Compound & Symmetry & Method & Result \\
\hline
SrSiAs₂ & I4̄2d & r2SCAN & volume of the unit cell (16 atoms) 407.8 Å³; volume per atom 25.49 Å³ \\
ceria (CeO2) & Fm-3m & PBEsol & unit cell volume 157.3 Å³; number of atoms in the cell 12 \\